compound & symmetry & case & theory & remark & result & expt. \\
\hline
intermetallic LaAu$_{2}$Ga$_{3}$ & C2/m & - & r2SCAN & - & electric field gradient V$_{zz}$ at La 5.42 ×10²¹ V/m²; La quadrupolar coupling magnitude 27.0 MHz; frequency of the uppermost La NQR line 5.78 MHz & - \\
a-In$_{0.62}$Ge$_{0.18}$Sn$_{0.13}$Zn$_{0.07}$O$_{x}$ & - & - & r2SCAN+rVV10 & a learned potential made the glass & ⟨Z*⟩ of Ge 3.46 e; ⟨Z*⟩ of In 3.29 e; ⟨Z*⟩ of O -2.06 e; ⟨Z*⟩ of Sn 4.00 e; ⟨Z*⟩ of Zn 2.18 e & - \\
Ni3Ir8 & C2/m & - & r2SCAN & - & shear modulus G 171 GPa; elastic modulus 436 GPa; negative ratio of transverse to axial strain 0.28; D$_{calc}$ 19.4 g/cm³; bulk modulus of elasticity 325 GPa; A^U 0.37 & - \\
AgBi2Se3F & P21/m & - & r2SCAN & - & stiffness matrix element C$_{11}$ 78.3 GPa; stiffness matrix element C$_{12}$ 52.7 GPa; stiffness matrix element C$_{13}$ 48.9 GPa; stiffness matrix element C$_{22}$ 91.7 GPa; stiffness matrix element C$_{23}$ 43.9 GPa; stiffness matrix element C$_{33}$ 71.5 GPa & - \\
cesium calcium chloride & P4/mbm & - & GW (G₀W₀@r2SCAN) & - & theoretical band gap E$_{g}$ 8.3 eV & - \\
zircon-type ZrSiO$_{4}$ & - & P–H complex (P$_{Si}$–H$_{i}$) & r2SCAN & - & metastable (+2/+1) thermodynamic transition level above the valence band edge 4.70 eV; metastable (+1/0) thermodynamic transition level above the valence band edge 2.10 eV; metastable (0/-1) thermodynamic transition level above the valence band edge 5.29 eV; metastable (-1/-2) thermodynamic transition level above the valence band edge 4.70 eV & - \\
intermetallic Ba$_{2}$PdAuAl$_{4}$ & Amm2 & - & r2SCAN & - & CIELAB lightness L* 72; a* 3; CIE 1976 b* coordinate 3; CIELAB chroma 5 & - \\
CrRu3 & Pm-3m & - & HSE06 & - & theoretical band gap E$_{g}$ 0.0 eV & - \\
MoFeSi (molybdenum iron silicide) & Pnma & - & r2SCAN & - & E$_{form}$ -0.3 eV atom⁻¹ & - \\
perfluoropentacene & C2/m & at 2 GPa & PET-OMAD-S+D3(BJ) (machine-learned potential) & without LO-TO splitting & highest optical phonon frequency at Γ 2256 1/cm & - \\
lanthanum deposited on O-terminated diamond(111) & - & - & r2SCAN & - & γ$_{int}$ -6.43 J m⁻² & - \\
intermetallic CoNi$_{2}$ & C2/m & - & r2SCAN & - & Fermi-level density of states 0.82 per eV per atom & - \\
SiGeO$_{4}$ & I-4 & +5.4% shear, axes [100] and [001] & r2SCAN & doubtful: two programs disagree under PBEsol & hole eff. mass (directional harmonic avg.) 4.152 m_0 & - \\
CeThS4 & P4/mmm & - & r2SCAN & - & E$_{form}$ -2.2 eV atom⁻¹ & - \\
arsenic tritelluride & Pnma & - & r2SCAN+D4 & - & D$_{calc}$ 5.32 g/cm³; decomposition energy (negative if stable) 45 meV per atom & As2Te3 (monoclinic, C2/m): density 6.25 g/cm³ \\
A15 Nb3Sn & Pm-3n & Au substituting for Sn, 1 in 8 & HSE06 & - & substitutional energy 0.9 eV & - \\
CrFeSb (chromium iron antimonide) & F-43m & - & r2SCAN & - & absorption cross section per particle volume (C$_{abs}$/V) for a small sphere immersed in water, 400 to 700 nm 13 μm²/μm³; absorption cross section per particle volume (C$_{abs}$/V) for a small sphere immersed in water, 700 to 1350 nm 8.9 μm²/μm³ & - \\
YIr$_{4}$B$_{4}$ (yttrium iridium boride) & P4$_{2}$/n & - & r2SCAN & - & shear modulus G 52 GPa & - \\
Pd$_{8}$Bi$_{2}$P (palladium bismuth phosphide) & Immm & - & r2SCAN & - & Pd 4d orbital occupancy per atom 9.3; occupied Pd 4d band center relative to the Fermi level -2.94 eV; Bi 6s orbital occupancy per atom 1.7; occupied Bi 6s band center relative to the Fermi level -11.50 eV; Bi 6p orbital occupancy per atom 3.2; occupied Bi 6p band center relative to the Fermi level -4.14 eV & - \\
Gd$_{3}$NSe$_{3}$ & Pnma & - & r2SCAN & - & average net Bader charge per Gd atom 1.87 e; average net Bader charge per N atom -1.72 e; average net Bader charge per Se atom -1.30 e & - \\
C$_{12}$H$_{10}$Br$_{2}$ & C2/c & - & r2SCAN+rVV10 & - & shear modulus G 6.1 GPa; elastic modulus 15.7 GPa; negative ratio of transverse to axial strain 0.30; D$_{calc}$ 2.09 g/cm³; bulk modulus of elasticity 12.4 GPa; A^U 5.3 & - \\
intermetallic Sr$_{2}$NiZn & R3m & - & r2SCAN+rVV10 & - & ħω_p (intraband, unscreened) 3.82 eV; minimum unscreened plasma energy over polarizations 3.74 eV; lowest plasmon frequency 4.98 eV; width Δ(ħω) of the transparency band above the plasmon 0.00 eV; −ε′/ε″ (633 nm) 0.68; solar absorptance of an opaque sample 37 % & - \\
intermetallic SrLa$_{2}$Ag$_{6}$ & P6/mmm & - & r2SCAN & - & E$_{form}$ -0.3 eV atom⁻¹ & - \\
YAG garnet & - & missing Al atom (VAl), position 24d, fractional coordinates 0.38, 0, 0.25, growth limit with the lowest E$_{form}$ for this defect & r2SCAN with HSE06 band edges & - & E$_{form}$ at the VBM (q = +3) 1.02 eV; E$_{form}$ at the VBM (q = +2) 1.99 eV; E$_{form}$ at the VBM (q = +1) 3.41 eV; E$_{form}$ at the VBM (q = -2) 9.58 eV; E$_{form}$ at the VBM (q = -3) 12.59 eV & - \\
MoTeS/tin diselenide van der Waals heterostructure & - & - & r2SCAN+rVV10 with HSE06 band edges & this method failed a lab check: barrier for holes & VBO (SnSe$_{2}$ relative to MoTeS) -0.275 eV & - \\
Y$_{4}$PtSe$_{2}$S & P2/m & - & r2SCAN & - & absorption cross section per particle volume (C$_{abs}$/V) for a small sphere immersed in water, 400 to 700 nm 19 μm²/μm³; absorption cross section per particle volume (C$_{abs}$/V) for a small sphere immersed in water, 700 to 1350 nm 15 μm²/μm³ & - \\
Ti$_{2}$Pt$_{2}$InSb (titanium platinum indium antimonide) & I-42d & - & r2SCAN+SOC & The undoped crystal's own electrons and holes change the coefficient by 10 μV/K or more up to 10¹⁸ per cm³ at 600 K and up to 10¹⁹ at 900 K, and the second set's often at heavier doping and lower temperature too. Those values hang on the gap, and on giving electrons and holes the same relaxation time & S$_{a}$ (undoped, 600 K) -27 μV/K; S$_{a}$ (undoped, 900 K) 30 μV/K; Seebeck coefficient along c at zero doping and T = 600 K 210 μV/K; Seebeck coefficient along c at zero doping and T = 900 K 186 μV/K & - \\
LaYIr$_{2}$B$_{2}$N$_{2}$ & P4mm & - & PET-OMat-S (machine-learned potential) & - & bulk modulus 197 GPa & - \\
C$_{2}$H$_{18}$MnN$_{2}$O$_{12}$S$_{2}$ & P-1 & - & r2SCAN+U+rVV10 & - & Θ$_{CW}$ -0.27 K & - \\
Au3Ga2Bi & Pmmn & - & r2SCAN & - & electric field gradient V$_{zz}$ at Ga -7.88 ×10²¹ V/m²; EFG asymmetry (Ga) 0.91; Ga quadrupolar coupling magnitude 32.6 MHz; frequency of the uppermost Ga NQR line 18.4 MHz; electric field gradient V$_{zz}$ at Bi 28.3 ×10²¹ V/m²; EFG asymmetry (Bi) 0.25 & - \\
Rb$_{2}$LiRuBr$_{6}$ (rubidium lithium ruthenium bromide) & C2/m & - & r2SCAN+rVV10 & - & theoretical direct band gap 0.56 eV & - \\
CdBeS$_{2}$ (cadmium beryllium sulfide) & I-42d & (110) slab & r2SCAN+rVV10 & - & surface formation energy 0.7 J m⁻² & - \\